DFT results

Calculations on a sheet of MnS2 in P63mc (4 layers) with r2SCAN+rVV10 yield a cleavage energy of 0.34 J/m^2.
With r2SCAN with spin–orbit coupling, we obtain for Hf2ZrNiPd3As4 in Pm, No. 6 (remark: The undoped crystal's own electrons and holes change the coefficient by 10 μV/K or more up to 10²⁰ per cm³ at 300 K, up to 10²¹ at 600 K and up to 10²¹ at 900 K, and the second set's often at heavier doping and lower temperature too. Those values, of which some even have their sign reversed, hang on the overlap, and on giving electrons and holes the same relaxation time. r2SCAN can close a real gap. HSE06 gives these bands no gap) an intrinsic Seebeck coefficient along the direction of highest electrical conductivity at room temperature of -2 μV/K, an intrinsic Seebeck coefficient along the direction of highest electrical conductivity at 600 K of 9 μV/K, an intrinsic Seebeck coefficient along the direction of highest electrical conductivity at 900 K of 20 μV/K, a thermoelectric power of the undoped crystal along its second-best conducting axis at room temperature of -1 μV/K, a thermoelectric power of the undoped crystal along its second-best conducting axis at 600 K of -2 μV/K and a thermoelectric power of the undoped crystal along its second-best conducting axis at 900 K of -8 μV/K.